AgTa4S8 (space group No. 194) by r²SCAN => nearest neighbours (Ta–S) 2.45 Å, nearest neighbours (Ag–S) 2.68 Å
Ca2LaRhO6 (space group No. 14) by r²SCAN => bulk modulus 124 GPa
Li6UO6 (space group No. 166), +3% biaxial strain in the (0001) plane by HSE06+BSE (remark: doubtful) => binding energy of the lowest direct exciton 2.251 eV, energy of the lowest bright exciton 3.241 eV
SbB3O6 (space group No. 5), at 300 K by r²SCAN => median speed (heat carriers along the worst direction) 2.2 km/s
Hf4CN2 (space group No. 1), P1 order with 25% unlike pairs by PBEsol => volume 13.3 Å³/atom
LaRuIrAsSi (space group No. 99), 1 + 1 superlattice by HSE12s+SOC => density of states within about 0.4 eV of the Fermi level 0.333 states/eV per atom
ZnSiAsP (space group No. 9) by r²SCAN (remark: signs depend on the cell's orientation) => Pockels coefficient (r23) -2.33 pm/V, Pockels coefficient (r13) 2.33 pm/V, Pockels coefficient (r42) -2.30 pm/V, Pockels coefficient (r51) 2.29 pm/V, Pockels coefficient (r11) -0.41 pm/V, Pockels coefficient (r21) 0.18 pm/V
Sc4MgAgZn2 (space group R-3m) by r²SCAN => bulk modulus 74 GPa
Ag2BeSiS4 (space group No. 82), at 300 K by r²SCAN => cubic forces at classical thermal displacements percent of harmonic 19, four phonon percent of heat carrying phonons scattering 30, tunnelling percent of conductivity 14
Mg2GaSbO6 (space group R3) by r²SCAN => static dielectric constant 10.1
Sc2Rh5ZnB2 (space group No. 127) by r²SCAN => field gradient Vzz (Sc) -2.02 ×10²¹ V/m², field gradient's asymmetry (Sc) 0.92, quadrupole coupling size (Sc) 10.7 MHz, highest NQR line (Sc) 2.09 MHz, field gradient Vzz (Zn) 1.92 ×10²¹ V/m², field gradient's asymmetry (Zn) 0.00
ordered W0.5Mo0.5TeSe (space group No. 156) by r2SCAN+rVV10 => hole mass (in the ab plane) 0.77 m_e